Calculations on BaLaReN4 in P2_1/m with r2SCAN yield an occupation n_5p per Ba atom of 6.0, a mean energy of the filled barium 5p states measured from the valence band edge of -11.61 eV, an occupation n_5d per La atom of 1.4, a mean energy of the filled lanthanum 5d states measured from the valence band edge of -2.14 eV, an occupation n_4f per La atom of 0.2 and a mean energy of the filled lanthanum 4f states measured from the valence band edge of -1.14 eV. Calculations on Ca6SnO8 in Fm-3m (at 600 kelvin) with r2SCAN yield a heat-carrier mean free path (median) of 25 nm, a median group velocity v_g of the heat carriers of 4.0 km s⁻¹ and a median phonon lifetime (heat-carrying modes) of 5.5 ps. Calculations on CrS2 in P-3m1 with r²SCAN+rVV10 yield a S quadrupolar coupling constant C_Q (absolute value) of 2.18 MHz and a highest NQR transition frequency for S of 1.09 MHz. With r²SCAN+rVV10, we obtain for Na2ZrTe2Se in C2/m an electric field gradient (EFG) V_zz at zirconium nuclei of -1.24 ×10²¹ V/m², a quadrupole asymmetry parameter for zirconium of 0.24, a Zr quadrupolar coupling constant C_Q (absolute value) of 5.26 MHz, a highest NQR transition frequency for Zr of 1.56 MHz, an electric field gradient (EFG) V_zz at tellurium nuclei of -7.00 ×10²¹ V/m² and a quadrupole asymmetry parameter for tellurium of 0.14. With r2SCAN, we obtain for Hf6Cu7Zn16 in Fm-3m a CIE 1976 lightness of 80, a CIE 1976 a* coordinate of 1, a colour coordinate b* of 0.00 and a metric chroma C*_ab of 1. With r2SCAN, we obtain for Rb2Hg2IrO6 in P-1 an electron effective mass m_e* (5° off the b-axis) of 3.0 m₀ and an electron m* at 8° relative to the c axis of 6.4 m₀. Calculations on the (110) surface plane of Ca2Fe7O11 in C2/m (outermost layer O, subsurface Ca and, on the other side, outermost layer Ca, subsurface FeO) with r2SCAN yield an avg. surface energy γ_s of 1.24 J/m^2, a filled surface-state level above E_v of 0.12 eV and a mean surface stress (f_xx + f_yy)/2 (tension positive) of 0.6 N/m. Calculations on the (0001) surface of Mg2NCl in R-3m with r2SCAN yield an E_surf of 0.43 J/m^2. Calculations on MgAlB4 in P6/mmm (2/2 SL) with r²SCAN+rVV10 yield an electronic DOS in a window of about ±0.4 eV centered on the Fermi energy of 0.098 states/eV per atom. With PBEsol, we obtain for the (210) surface plane of ZrTaN in P4/nmm an E_surf of 2.48 J/m^2. Calculations on the neutral palladium vacancy (VPd) (site 1 of 5) in CrPd14Ag in P4/mmm (32-atom supercell, referenced to the pure elements) with PBEsol yield a formation energy of 1.45 eV. With r²SCAN+U+rVV10, we obtain for Mn2GeCl6 in C2/m a mean energy of the filled chlorine 3p states measured from the valence band edge of -2.67 eV. With r2SCAN, we obtain for TaAl12 in Im-3 an electric field gradient (EFG) V_zz at tantalum nuclei of 0.00 ×10²¹ V/m², an electric field gradient (EFG) V_zz at aluminum nuclei of -2.20 ×10²¹ V/m², a quadrupole asymmetry parameter for aluminum of 0.42, an Al quadrupolar coupling constant C_Q (absolute value) of 7.81 MHz and a highest NQR transition frequency for Al of 2.27 MHz. With r²SCAN+rVV10, we obtain for TlMg3In5Te12 in C2 a volumetric mass density of 5.34 g/cc, an energy above the convex hull of competing phases of 32 meV atom⁻¹ and a cohesion energy of 3.00 eV atom⁻¹. Calculations on Pt6AuMn in Fm-3m with HISS (remark: not the ground state; doubtful) yield a bulk modulus K of 222 GPa. Calculations on Pb2VOF6 in C2/c with r²SCAN+U yield an elastic stiffness constant C46 of -1.1 GPa. Calculations on MnPtCuGa in F-43m with r2SCAN yield an interband imaginary permittivity ε″ at 0.5 eV of 30, an interband imaginary permittivity ε″ at 0.75 eV of 14, an interband imaginary permittivity ε″ at 1 eV of 8.1, an interband imaginary permittivity ε″ at 1.25 eV of 8.2, an interband imaginary permittivity ε″ at 1.5 eV of 9.2 and an interband imaginary permittivity ε″ at 2 eV of 10. Calculations on LiSr4Bi3O12 in Im-3m with PBEsol (remark: doubtful) yield a harmonic mean of the directional hole effective masses of 1.134 m₀. Calculations on NiIBr in P6_3mc with r²SCAN+U+rVV10 yield a formation energy of -0.45 eV atom⁻¹. With r²SCAN+rVV10 with HSE06 band edges, we obtain for the sulfur vacancy (VS) in AgIn2AsS2 in I-4m2 (in the growth limit that most favours this defect) (remark: further charges may be stable) a formation energy at the VBM for charge state +2 of 1.26 eV, a formation energy at the VBM for charge state +1 of 1.66 eV, a formation energy at the VBM for charge state -1 of 2.22 eV and a formation energy at the VBM for charge state -2 of 3.42 eV. With HSE06, we obtain for SrCaCuAs2 in Cmc2_1 a computed energy gap of 0.00 eV. Calculations on NaMnBi in P4/nmm with r²SCAN+rVV10 yield an average QTAIM atomic volume of Na of 10.6 Å^3, an average QTAIM atomic volume of Mn of 17.5 Å^3 and an average QTAIM atomic volume of Bi of 49.0 Å^3. With AM05, we obtain for ScY3Ag2 in P4/mmm (on the lattice of LaY3Ag2) an electronic DOS in a window of about ±0.2 eV centered on the Fermi energy of 1.188 states/eV per atom. Calculations on C5H9N3O in P21/c with HSE06 yield a computed energy gap of 5.48 eV.